With PBEsol+DMFT, we obtain for Zr2PdMn3Al2 (space group P3m1) (-0.8% biaxial strain in the (10-10) plane) a maximum long-time d-shell magnetic moment in the paramagnetic phase of 2.722 Bohr magnetons and a max. instantaneous d moment of 3.090 Bohr magnetons.